* Ba3CaSn2Bi2 (Fmmm): HSE06 hybrid DFT cell volume V 1144 Å³, number of atoms in the cell 32
* Hf4VRuN4 (Cm): MACE-MPA-0 (machine-learned potential) cell volume V 254.5 Å³, number of atoms in the cell 20, volume per atom 12.72 Å³
* Zn3MgTe4 (P3m1): PET-OMat-S (machine-learned potential) cell volume V 246.3 Å³, number of formula units Z 1
* TeSe2 (C2/m): r2SCAN+D3(BJ) cell volume V (12 atoms) 331.4 Å³
* Sn3PtLa2 (Imm2): PET-OMAD-S (machine-learned potential) cell volume V (Z = 2) 329.4 Å³
* GeSiO4 (C2221): DFT (PBEsol) cell volume V 350.0 Å³, number of atoms in the cell 24
* Mg2Cs2Br3I3 (P-6m2): DFT (PBEsol) cell volume V 366.9 Å³, number of formula units Z 1, volume per atom 36.69 Å³
* MgRh3B (Amm2): HISS cell volume V 129.2 Å³, number of formula units Z 2, volume per atom 12.92 Å³
* Bi3As5Te6 (Pm): DFT-LDA cell volume V 391.6 Å³, number of atoms in the cell 14, volume per atom 27.97 Å³
* SnCuNi2 (P4/mmm): DFT-LDA cell volume V 49.46 Å³, number of formula units Z 1
* aluminum diboride (P6/mmm): r2SCAN meta-GGA cell volume V 25.29 Å³, number of formula units Z 1
* Ba2AgCd4Al3 (P-4m2): r2SCAN meta-GGA cell volume V (Z = 1) 261.2 Å³